We ran r2SCAN on CsNbO3 (space group P21/c) and found that its heat capacity at constant volume (50 K) is 30.0 J/(mol K), its heat capacity at constant volume (100 K) is 54.5 J/(mol K), its heat capacity at constant volume (200 K) is 84.0 J/(mol K), its heat capacity at constant volume (298 K) is 99.5 J/(mol K), its heat capacity at constant volume (600 K) is 116.5 J/(mol K) and its heat capacity at constant volume (1000 K) is 121.5 J/(mol K). We ran r²SCAN+rVV10 on tetragonal BiIn2Te4 (space group P4/nnc) and found that its phonon entropy at 50 K is 74.9 J/(mol K), its phonon entropy at 100 K is 161.0 J/(mol K), its phonon entropy at 200 K is 270.2 J/(mol K), its phonon entropy at 298 K is 337.4 J/(mol K), its phonon entropy at 600 K is 457.8 J/(mol K) and its phonon entropy at 1000 K is 546.7 J/(mol K). We ran r2SCAN on hexagonal SrRh6SiAs3 (space group P-6m2) and found that its energy above the hull (EAH) is 0.0 meV/atom, its crystal binding energy relative to isolated atoms is 5.13 eV/atom, its DOS at EF is 0.43 per eV per atom, its band-structure Sommerfeld coefficient γ_band is 11.1 mJ/(mol K²) and its ρ is 9.34 g/cm^3. When monoclinic Sr3Y4Te8 (space group C2/m) is calculated with r²SCAN+rVV10, the energy above the hull (EAH) is 61 meV/atom, the crystal binding energy relative to isolated atoms is 4.64 eV/atom, the DOS at EF is 0.30 per eV per atom, the band-structure Sommerfeld coefficient γ_band is 10.5 mJ/(mol K²), the ρ is 5.35 g/cm^3 and the formation energy with SOC is -1.748 eV/atom. When Sr2GaTaO6 (space group I4/m) is calculated with r2SCAN, the heat capacity at constant volume (50 K) is 37 J/(mol K), the heat capacity at constant volume (100 K) is 96 J/(mol K), the heat capacity at constant volume (200 K) is 166 J/(mol K), the heat capacity at constant volume (298 K) is 199 J/(mol K), the heat capacity at constant volume (600 K) is 234 J/(mol K) and the heat capacity at constant volume (1000 K) is 243 J/(mol K). When the (10-10) surface of hexagonal Nb2RuAl3 (space group P6_3/mmc) (4.5-Å-thick slab) is calculated with PBEsol+DMFT, the electronic heat capacity coefficient is 8.286 mJ/(mol K²). We ran r2SCAN on tetragonal TiIr8 (space group I4/mmm) and found that its energy above the hull (EAH) is 70 meV/atom, its crystal binding energy relative to isolated atoms is 7.15 eV/atom, its DOS at EF is 1.03 per eV per atom, its band-structure Sommerfeld coefficient γ_band is 21.78 mJ/(mol K²), its ρ is 20.51 g/cm^3 and its formation energy with SOC is -0.300 eV/atom. When hexagonal La3FeBi (space group P6_3/mmc) is calculated with r²SCAN+rVV10, the energy above the hull (EAH) is 172 meV/atom, the crystal binding energy relative to isolated atoms is 4.42 eV/atom, the DOS at EF is 0.69 per eV per atom, the band-structure Sommerfeld coefficient γ_band is 8.10 mJ/(mol K²) and the ρ is 7.95 g/cm^3. When tetragonal V2Co9Ni (space group P4/mmm) is calculated with r2SCAN, the energy above the hull (EAH) is 64 meV/atom, the crystal binding energy relative to isolated atoms is 4.71 eV/atom, the DOS at EF is 0.92 per eV per atom, the band-structure Sommerfeld coefficient γ_band is 25.9 mJ/(mol K²) and the ρ is 8.81 g/cm^3. We ran r²SCAN+rVV10 on amorphous Ge12Se88 (remark: a learned potential made the glass) and found that its vibrational entropy at 300 K is 5.18 k_B per atom and its phonon zero-point energy is 25.9 meV/atom. When PbZn15Ta8N24 (space group P1) (element: Pb) is calculated with a learned potential, harmonic, on a structure that the potential relaxed and DFT didn't, the MLIP ratio of the top to the bottom of the first phonon gap (1 if gapless) is 1.21, the EZP (ML potential) is 65.9 meV/atom, the harmonic lattice entropy at 298 K from ML force field phonons is 1046 J/(mol K), the Pb phonon band center (MLIP) is 93 cm⁻¹ and the single-axis rms vibrational amplitude of lead at 298 K with a machine learning interatomic potential is 0.092 angstrom. We ran PET-OMAD-S (machine-learned potential) on orthorhombic IrAl7 (space group Cmmm) and found that its lowest zone-center optical phonon frequency (negative if imaginary) is 83.06 cm⁻¹, its average linear CTE at 300 K is 20.04 ×10⁻⁶ K⁻¹, its Grüneisen parameter at 300 K is 2.691, its Cp at 300 K is 188.88 J/(mol K) and its third-law entropy at 298.15 K is 224.40 J/(mol K). When monoclinic Ba2Ni3F10 (space group C2/m) is calculated with r²SCAN+U, the phonon entropy at 50 K is 33 J/(mol K), the phonon entropy at 100 K is 114 J/(mol K), the phonon entropy at 200 K is 272 J/(mol K), the phonon entropy at 298 K is 394 J/(mol K), the phonon entropy at 600 K is 638 J/(mol K) and the phonon entropy at 1000 K is 824 J/(mol K). When rhombohedral LaZnAsSe (space group R-3m) is calculated with r²SCAN+rVV10, the phonon entropy at 50 K is 23.6 J/(mol K), the phonon entropy at 100 K is 64.0 J/(mol K), the phonon entropy at 200 K is 122.8 J/(mol K), the phonon entropy at 298 K is 160.4 J/(mol K), the phonon entropy at 600 K is 228.8 J/(mol K) and the phonon entropy at 1000 K is 279.6 J/(mol K). We ran r2SCAN on trigonal U2PN2 (space group P-3m1) and found that its energy above the hull (EAH) is 0.0 meV/atom, its crystal binding energy relative to isolated atoms is 6.38 eV/atom, its DOS at EF is 0.54 per eV per atom, its band-structure Sommerfeld coefficient γ_band is 6.40 mJ/(mol K²), its ρ is 10.76 g/cm^3 and its formation energy with SOC is -1.663 eV/atom. When tetragonal La2CrIr3P4 (space group P-4m2) is calculated with r2SCAN, the energy above the hull (EAH) is 0.0 meV/atom, the crystal binding energy relative to isolated atoms is 5.74 eV/atom, the DOS at EF is 0.38 per eV per atom, the band-structure Sommerfeld coefficient γ_band is 8.9 mJ/(mol K²), the ρ is 9.92 g/cm^3 and the formation energy with SOC is -1.108 eV/atom. We ran r2SCAN on cubic Ba3SrAu4 (space group Im-3m) and found that its energy above the hull (EAH) is 39 meV/atom, its crystal binding energy relative to isolated atoms is 3.46 eV/atom, its DOS at EF is 0.76 per eV per atom, its band-structure Sommerfeld coefficient γ_band is 14.24 mJ/(mol K²), its ρ is 8.69 g/cm^3 and its formation energy with SOC is -0.742 eV/atom. We ran PBEsol+DMFT on cubic V3P (space group Pm-3n) and found that its electronic heat capacity coefficient is 5.068 mJ/(mol K²). We ran PBEsol+DMFT on hexagonal SrRuGe3 (space group P6_3/mmc) and found that its electronic heat capacity coefficient is 2.235 mJ/(mol K²). When the (100) surface of tetragonal YNiP2 (space group I-4m2) (7.5-Å-thick slab) is calculated with PBEsol+DMFT, the electronic heat capacity coefficient is 4.788 mJ/(mol K²). When Sc2NS (space group P63/mmc) is calculated with r2SCAN, the energy above the hull (EAH) is 36 meV/atom, the crystal binding energy relative to isolated atoms is 6.07 eV/atom, the DOS at EF is 0.42 per eV per atom, the band-structure Sommerfeld coefficient γ_band is 3.92 mJ/(mol K²) and the ρ is 3.93 g/cm^3. We ran r²SCAN, quasi-harmonic to first order, at constant pressure, with the electrons' part, if any on pyrochlore Tm2Mn2O7 and found that its constant-pressure heat capacity Cp at 300 K computed with the r2SCAN functional is 208 J/(mol K). We ran r2SCAN on rhombohedral SrCaLa2In4 (space group R-3m) and found that its energy above the hull (EAH) is 26 meV/atom, its crystal binding energy relative to isolated atoms is 3.26 eV/atom, its DOS at EF is 0.60 per eV per atom, its band-structure Sommerfeld coefficient γ_band is 11.36 mJ/(mol K²) and its ρ is 5.80 g/cm^3. We ran PET-OMAD-S (machine-learned potential) on cubic TiIrBi (space group F-43m) and found that its lowest zone-center optical phonon frequency (negative if imaginary) is 160.5 cm⁻¹, its average linear CTE at 300 K is 6.195 ×10⁻⁶ K⁻¹, its Grüneisen parameter at 300 K is 1.288, its Cp at 300 K is 71.64 J/(mol K) and its third-law entropy at 298.15 K is 110.25 J/(mol K).